Computed values

formula	space group	functional	result
tetragonal NiCoSc2	P4/mmm, No. 123	DFT-r2SCAN	electrons per atom (filled shells, Sc 3d) 2.0; band centre from the Fermi level (filled shells, Sc 3d) -2.01 eV; electrons per atom (filled shells, Co 3d) 7.9; band centre from the Fermi level (filled shells, Co 3d) -1.95 eV; electrons per atom (filled shells, Ni 3d) 8.8; band centre from the Fermi level (filled shells, Ni 3d) -2.24 eV
orthorhombic CuPt3La4	Pmm2, No. 25	DFT-r2SCAN	electrons per atom (filled shells, Cu 3d) 9.7; band centre from the Fermi level (filled shells, Cu 3d) -3.17 eV
triclinic C13H8ClNO3	P-1, No. 2	r2SCAN+rVV10	electrons per atom (filled shells, N 2p) 1.8; band centre from the valence band top (filled shells, N 2p) -8.08 eV; electrons per atom (filled shells, Cl 3p) 5.0; band centre from the valence band top (filled shells, Cl 3p) -3.21 eV
orthorhombic Al4PtPdY2	Amm2, No. 38	DFT-r2SCAN	electrons per atom (filled shells, Y 4d) 2.1; band centre from the Fermi level (filled shells, Y 4d) -2.30 eV; electrons per atom (filled shells, Pd 4d) 9.3; band centre from the Fermi level (filled shells, Pd 4d) -3.96 eV; electrons per atom (filled shells, Pt 5d) 9.0; band centre from the Fermi level (filled shells, Pt 5d) -4.11 eV
monoclinic Sn3ZnRh2Ca2	Cm, No. 8	DFT-r2SCAN	electrons per atom (filled shells, Rh 4d) 8.7; band centre from the Fermi level (filled shells, Rh 4d) -2.33 eV; electrons per atom (filled shells, Zn 3d) 10; band centre from the Fermi level (filled shells, Zn 3d) -7.16 eV; electrons per atom (filled shells, Sn 5s) 1.5; band centre from the Fermi level (filled shells, Sn 5s) -7.65 eV
YPtIn6	P4/mmm	DFT-r2SCAN	electrons per atom (filled shells, Y 4d) 1.9; band centre from the Fermi level (filled shells, Y 4d) -2.15 eV; electrons per atom (filled shells, Pt 5d) 9.0; band centre from the Fermi level (filled shells, Pt 5d) -3.94 eV; electrons per atom (filled shells, In 5s) 1.0; band centre from the Fermi level (filled shells, In 5s) -6.34 eV
hexagonal FeAsO4	P6_422, No. 181	r2SCAN+U	electrons per atom (filled shells, O 2p) 5.1; band centre from the valence band top (filled shells, O 2p) -2.20 eV
V5Cr4Ni	P4/mmm	DFT-r2SCAN	electrons per atom (filled shells, V 3d) 3.9; band centre from the Fermi level (filled shells, V 3d) -1.71 eV; electrons per atom (filled shells, Cr 3d) 5.2; band centre from the Fermi level (filled shells, Cr 3d) -1.68 eV; electrons per atom (filled shells, Ni 3d) 8.7; band centre from the Fermi level (filled shells, Ni 3d) -2.67 eV
tetragonal Cs2TeI2Br4	I4/mmm, No. 139	r2SCAN+rVV10	electrons per atom (filled shells, Cs 5p) 6.0; band centre from the valence band top (filled shells, Cs 5p) -7.38 eV; electrons per atom (filled shells, Te 5s) 2.0; band centre from the valence band top (filled shells, Te 5s) -11.20 eV; electrons per atom (filled shells, Te 5p) 3.0; electrons per atom (filled shells, I 5p) 5.4
PdRhTeO6	P-31c	DFT-r2SCAN	electrons per atom (filled shells, Pd 4d) 8.2; band centre from the Fermi level (filled shells, Pd 4d) -3.02 eV; electrons per atom (filled shells, Rh 4d) 7.1; band centre from the Fermi level (filled shells, Rh 4d) -2.83 eV; electrons per atom (filled shells, Te 5s) 0.8; band centre from the Fermi level (filled shells, Te 5s) -10.48 eV
monoclinic Pu2Br3F	C2/m, No. 12	r2SCAN+U	electrons per atom (filled shells, F 2p) 5.5; band centre from the valence band top (filled shells, F 2p) -8.10 eV
orthorhombic Pd3Nb2Se8	Pbam, No. 55	DFT-r2SCAN	electrons per atom (filled shells, Pd 4d) 8.9; band centre from the valence band top (filled shells, Pd 4d) -3.01 eV; electrons per atom (filled shells, Nb 4d) 4.0; electrons per atom (filled shells, Se 4p) 4.3; band centre from the valence band top (filled shells, Se 4p) -2.74 eV
Y6C2OS3	C2/m	DFT-r2SCAN	electrons per atom (filled shells, Y 4d) 1.8; band centre from the Fermi level (filled shells, Y 4d) -3.54 eV; electrons per atom (filled shells, C 2p) 3.4; band centre from the Fermi level (filled shells, C 2p) -2.36 eV; electrons per atom (filled shells, O 2p) 5.0; band centre from the Fermi level (filled shells, O 2p) -5.63 eV
tetragonal Ba3GeS5	I4/mcm, No. 140	r2SCAN+rVV10	electrons per atom (filled shells, Ba 5p) 6.0; band centre from the valence band top (filled shells, Ba 5p) -12.39 eV; electrons per atom (filled shells, Ge 4s) 1.1; band centre from the valence band top (filled shells, Ge 4s) -10.80 eV; electrons per atom (filled shells, Ge 4p) 2.3; electrons per atom (filled shells, S 3p) 5.1
monoclinic Au2SbS2	C2/m, No. 12	r2SCAN+rVV10	electrons per atom (filled shells, S 3p) 4.6; band centre from the valence band top (filled shells, S 3p) -3.44 eV
triclinic C12H22Br2MgN10O6	P-1, No. 2	r2SCAN+rVV10	electrons per atom (filled shells, C 2p) 2.7; band centre from the valence band top (filled shells, C 2p) -5.42 eV; electrons per atom (filled shells, O 2p) 5.1; band centre from the valence band top (filled shells, O 2p) -3.89 eV; electrons per atom (filled shells, N 2p) 3.4; band centre from the valence band top (filled shells, N 2p) -4.34 eV
hexagonal Zn3Mg7	P6_3mc, No. 186	DFT-r2SCAN	electrons per atom (filled shells, Zn 3d) 10; band centre from the Fermi level (filled shells, Zn 3d) -7.60 eV
garnet-type Sc2Ca3Ge3O12	-	DFT-r2SCAN	electrons per atom (filled shells, O 2p) 5.1; band centre from the valence band top (filled shells, O 2p) -1.77 eV
InCrSbO6	P42nm	r2SCAN+U	electrons per atom (filled shells, Sb 5s) 0.7; band centre from the valence band top (filled shells, Sb 5s) -8.44 eV; electrons per atom (filled shells, Sb 5p) 1.0; band centre from the valence band top (filled shells, Sb 5p) -5.04 eV; electrons per atom (filled shells, O 2p) 4.9; band centre from the valence band top (filled shells, O 2p) -2.90 eV
rhombohedral SnNi3Ca2	R-3m, No. 166	DFT-r2SCAN	electrons per atom (filled shells, Ni 3d) 9.0; band centre from the Fermi level (filled shells, Ni 3d) -1.60 eV; electrons per atom (filled shells, Sn 5s) 1.5; band centre from the Fermi level (filled shells, Sn 5s) -8.25 eV; electrons per atom (filled shells, Sn 5p) 3.6; band centre from the Fermi level (filled shells, Sn 5p) -3.31 eV
orthorhombic Ni2Yb4C5	Pmm2, No. 25	DFT-r2SCAN	electrons per atom (filled shells, C 2p) 3.2; band centre from the Fermi level (filled shells, C 2p) -4.08 eV
monoclinic Cr2La2C3	C2/m, No. 12	DFT-r2SCAN	electrons per atom (filled shells, La 5d) 2.1; electrons per atom (filled shells, La 4f) 0.2; band centre from the Fermi level (filled shells, La 4f) -2.14 eV; electrons per atom (filled shells, Cr 3d) 4.9; band centre from the Fermi level (filled shells, Cr 3d) -2.66 eV; electrons per atom (filled shells, C 2p) 3.2
triclinic Cr2Ti3SnP6O24	P1, No. 1	r2SCAN+U	electrons per atom (filled shells, Sn 5p) 0.9; band centre from the valence band top (filled shells, Sn 5p) -8.53 eV; electrons per atom (filled shells, P 3p) 1.0; band centre from the valence band top (filled shells, P 3p) -7.82 eV; electrons per atom (filled shells, O 2p) 5.0; band centre from the valence band top (filled shells, O 2p) -5.56 eV
cubic Mn23Dy6	Fm-3m, No. 225	DFT-r2SCAN	electrons per atom (filled shells, Dy 5d) 2.4; band centre from the Fermi level (filled shells, Dy 5d) -1.98 eV; electrons per atom (filled shells, Mn 3d) 5.6; band centre from the Fermi level (filled shells, Mn 3d) -3.06 eV